{"compound": "In2CdSiO6", "space_group": "R3", "system": "ε_biax = +2.25% in the (0001) plane", "method": "PET-OMAD-S (machine-learned potential)", "energy difference ΔE with respect to the unstrained lattice [meV atom⁻¹]": 12.53, "⟨σ∥⟩ (tension positive) [GPa]": 7.921}
{"compound": "GaAlIn8P6Sb4", "space_group": "C2", "method": "HSE06", "average distance d_avg from Ga to the 4 nearest atoms [Å]": 2.559, "average distance d_avg from Al to the 4 nearest atoms [Å]": 2.553}
{"compound": "V3Sb2S6", "space_group": "P63/mcm", "method": "HSE06", "calculated band gap [eV]": 0.00}
{"compound": "Mn2TiO6", "space_group": "P-31m", "system": "at 600 K", "method": "r2SCAN+U", "phonon thermal conductivity along the a axis [W/mK]": 7.6, "κL along b [W/mK]": 7.6, "c-axis lattice thermal conductivity [W/mK]": 6.5}
{"compound": "KSb4F13", "space_group": "I-4", "method": "r²SCAN", "remark": "without LO-TO splitting", "highest-frequency Γ mode without LO–TO splitting [cm⁻¹]": 577}
{"compound": "Cu2CdSiSe4", "space_group": "Pmn21", "system": "Cr on Cu's site", "method": "r2SCAN with HSE06 band edges", "zero-phonon line energy E_ZPL for capture of a hole by the defect with charge 0 [eV]": 0.81, "reorganisation energy λ for hole capture by a centre of charge 0 [eV]": 0.11, "emission peak energy for radiative hole capture in charge state 0 [eV]": 0.70, "spectral width of the emission at T = 300 K (h⁺ capture, initial q = 0) [eV]": 0.18}
{"compound": "MoCaSrO5", "space_group": "P212121", "method": "r²SCAN", "calculated direct gap Eg^dir [eV]": 3.34}
{"compound": "Zn2CdMgO4", "space_group": "I-4m2", "method": "LDA", "ΘD (elastic) [K]": 538.4}